Computed values

compound & symmetry & system & functional & remark & magnetic moment [μB per atom] \\
\hline
Cs$_{4}$Er$_{2}$InGaBr$_{12}$ & P$\bar{1}$ & - & r²SCAN+rVV10 & 4f moments left out & 0.00 \\
Ni$_3$Pt$_2$Mn & Pmmm & external pressure of 8 GPa & r²SCAN & - & 1.07 \\
Fe2Ge & Pbcm & - & r²SCAN & - & 1.66 \\
Ni$_3$Pd$_4$Co$_2$ & C2/m & - & BEEF-vdW & - & 0.76 \\
Rh$_4$Ag$_3$SrO$_{12}$ & Im$\bar{3}$ & - & r²SCAN & - & 0.04 \\
SrNiRu2O8 & C2/m & - & r²SCAN+U & - & 0.00 \\
ReK$_3$O$_4$ & I$\bar{4}$2m & - & r²SCAN & - & 0.00 \\
Cr$_{11}$Mo$_5$ & Pm & - & r²SCAN & - & 0.01 \\
Mn$_2$SrF$_6$ & P$\bar{3}$1m & - & r²SCANh & - & 1.11 \\
Mo$_2$NaO$_4$ & P$\bar{1}$ & - & HSE06 & - & 0.00 \\
PbMnSc & P4/nmm & - & r²SCAN & - & 1.28 \\
Co$_3$CrZr$_2$ & R$\bar{3}$m & - & r²SCAN & - & 0.83 \\